Formula  Symmetry  System  Functional  Remark  Result
Co2BO3F  No. 167  -  HSE06  not the ground state  elastic constant C44 5.60 GPa; largest spin moment on one atom 2.628 μB; Poisson's ratio (Hill average) 0.408
CoGaGe  F-43m  -  HISS  -  elastic constant C44 47.19 GPa; Poisson's ratio (Hill average) 0.371; longitudinal speed of sound in a polycrystal 5.207 km/s; transverse speed of sound in a polycrystal 2.358 km/s; elastic Debye temperature 327.4 K
In6PAs5  No. 146  -  GFN1-xTB (tight binding)  -  elastic constant C44 12.41 GPa; Poisson's ratio (Hill average) 0.366; Vickers hardness (empirical estimate) 2.415 GPa; longitudinal speed of sound in a polycrystal 3.720 km/s; transverse speed of sound in a polycrystal 1.712 km/s; elastic Debye temperature 189.7 K
CaAl2C2  No. 164  -  PET-OMAD-S (machine-learned potential)  -  elastic constant C44 106.3 GPa; Poisson's ratio (Hill average) 0.169; longitudinal speed of sound in a polycrystal 9.325 km/s; transverse speed of sound in a polycrystal 5.886 km/s; elastic Debye temperature 823.7 K
Ba2AsCl  No. 166  -  PET-OMAD-S (machine-learned potential)  -  elastic constant C44 18.17 GPa; Poisson's ratio (Hill average) 0.253; longitudinal speed of sound in a polycrystal 3.242 km/s; transverse speed of sound in a polycrystal 1.863 km/s; elastic Debye temperature 187.6 K
ErPtP  No. 216  -  PBEsol  -  elastic constant C44 -8.04 GPa
Co6NiPt  No. 123  superlattice period 1 + 1  MACE-MPA-0 (machine-learned potential)  -  elastic constant C44 134.3 GPa; Poisson's ratio (Hill average) 0.279; longitudinal speed of sound in a polycrystal 5.678 km/s; transverse speed of sound in a polycrystal 3.145 km/s; elastic Debye temperature 459.9 K
Ti3Pt4  No. 139  -  PET-OMat-S (machine-learned potential)  -  elastic constant C44 76.95 GPa; Poisson's ratio (Hill average) 0.352
LaZr2Ir2  No. 139  -  PET-OMAD-S (machine-learned potential)  -  elastic constant C44 14.62 GPa; Poisson's ratio (Hill average) 0.395; longitudinal speed of sound in a polycrystal 4.025 km/s; transverse speed of sound in a polycrystal 1.680 km/s; elastic Debye temperature 201.1 K
RbNbCl6  No. 148  -  PET-OMAD-S (machine-learned potential)  -  elastic constant C44 5.66 GPa; Poisson's ratio (Hill average) 0.283; longitudinal speed of sound in a polycrystal 2.248 km/s; transverse speed of sound in a polycrystal 1.238 km/s; elastic Debye temperature 135.7 K
InGa3Te2S2  No. 156  -  rVV10  -  elastic constant C44 9.91 GPa; Poisson's ratio (Hill average) 0.278
AuInAg2  P4/mmm  -  PET-OMat-S (machine-learned potential)  -  elastic constant C44 15.92 GPa; Poisson's ratio (Hill average) 0.421; longitudinal speed of sound in a polycrystal 2.755 km/s; transverse speed of sound in a polycrystal 1.017 km/s; elastic Debye temperature 128.1 K